Simulation summary

formula  space group  functional  result
rhombohedral GaCuPd2Sc4  R-3m  DFT (r2SCAN)  shear modulus of elasticity 41.7 GPa; modulus of elasticity 111 GPa; ν 0.33; mass density 6.09 g/cm3; bulk modulus −V(∂P/∂V) 105 GPa; universal anisotropic index 0.28
Sc2Os3Ge  R-3m  DFT (r2SCAN)  shear modulus of elasticity 62 GPa; modulus of elasticity 168 GPa
tetragonal CuPd3Sr2Ge4  P-4m2  DFT (r2SCAN)  shear modulus of elasticity 31.0 GPa; modulus of elasticity 83.5 GPa; ν 0.35; mass density 7.22 g/cm3; bulk modulus −V(∂P/∂V) 90.0 GPa; universal anisotropic index 0.52
orthorhombic MnLiP  Pnma  DFT (r2SCAN)  shear modulus of elasticity 45 GPa; modulus of elasticity 108 GPa
Ag2CuTaTe4  P-42m  r2SCAN+rVV10  shear modulus of elasticity 14 GPa; modulus of elasticity 36 GPa
tetragonal NbGdNaKO5  P4/nmm  DFT (r2SCAN)  shear modulus of elasticity 41.9 GPa; modulus of elasticity 108 GPa; ν 0.29; mass density 4.95 g/cm3; bulk modulus −V(∂P/∂V) 84.2 GPa; universal anisotropic index 0.78
SrAg2CuF6  P21/c  DFT (r2SCAN)  shear modulus of elasticity 16.2 GPa; modulus of elasticity 45.0 GPa; ν 0.39; mass density 5.43 g/cm3; bulk modulus −V(∂P/∂V) 63.8 GPa; universal anisotropic index 0.94
triclinic Mn13Ge2  P-1  r2SCAN+rVV10  shear modulus of elasticity 40 GPa; modulus of elasticity 103 GPa
monoclinic Ca3Si2As4  C2/c  DFT (r2SCAN)  shear modulus of elasticity 36.3 GPa; modulus of elasticity 88.2 GPa; ν 0.22; mass density 3.65 g/cm3; bulk modulus −V(∂P/∂V) 51.7 GPa; universal anisotropic index 0.27
hexagonal PdY6Sb2  P-62m  r2SCAN+rVV10  shear modulus of elasticity 37.9 GPa; modulus of elasticity 95.6 GPa; ν 0.26; mass density 5.95 g/cm3; bulk modulus −V(∂P/∂V) 66.8 GPa; universal anisotropic index 0.19
tetragonal InZnPt6  P4/mmm  DFT (r2SCAN)  shear modulus of elasticity 70.4 GPa; modulus of elasticity 191 GPa; ν 0.36; mass density 18.1 g/cm3; bulk modulus −V(∂P/∂V) 227 GPa; universal anisotropic index 0.57
tetragonal IrCaSiN  P4/nmm  DFT (r2SCAN)  shear modulus of elasticity 69.6 GPa; modulus of elasticity 179 GPa; ν 0.29; mass density 7.18 g/cm3; bulk modulus −V(∂P/∂V) 140 GPa; universal anisotropic index 0.39